Task: estimate the DFT-r2SCAN result for CrB4 (Pnnm).
Answer: volume of the unit cell 72.90 Å³ and number of formula units Z 2

Q: What does DFT-r2SCAN give for AgNi3Al4 (No. 65)?
A: The volume of the unit cell (Z = 2) is 204.5 Å³.

Q: What does DFT-PBE give for Ga2Al2PAs3 (No. 8)?
A: The volume of the unit cell (16 atoms) is 366.9 Å³.

Task: estimate the r2SCAN+rVV10 result for Na2CdSe2 (No. 115).
Answer: volume of the unit cell 120.7 Å³, number of atoms in the cell 5 and volume per atom 24.14 Å³

Q: What does DFT-PBEsol give for GaAlNP (P3m1)?
A: The volume of the unit cell is 61.72 Å³ and the number of atoms in the cell is 4.

Q: What does r2SCAN+D4 give for NbWS4 (No. 59)?
A: The volume of the unit cell is 227.9 Å³ and the number of formula units Z is 2.

Task: estimate the DFT-PBEsol result for cubic SrRuO3 (Pm-3m).
Answer: volume of the unit cell (5 atoms) 59.70 Å³ and volume per atom 11.94 Å³

Task: estimate the DFT-r2SCAN result for Sc3Bi (No. 139).
Answer: volume of the unit cell 191.8 Å³ and number of atoms in the cell 8

Q: What does PET-OMat-S (machine-learned potential) give for GeSnSeTe (R3m)?
A: The volume of the unit cell (hexagonal axes, 12 atoms) is 341.9 Å³.

Q: What does DFT-PBEsol give for rorisite (CaFCl)?
A: The volume of the unit cell (Z = 2) is 99.86 Å³ and the volume per atom is 16.64 Å³.

Task: estimate the PET-OMat-S (machine-learned potential) result for TiPtPdAu (I-4m2).
Answer: volume of the unit cell 126.3 Å³ and number of formula units Z 2

Q: What does DFT (LDA) give for BaPb2SrO4 (P4/mmm)?
A: The volume of the unit cell is 140.6 Å³, the number of atoms in the cell is 8 and the volume per atom is 17.57 Å³.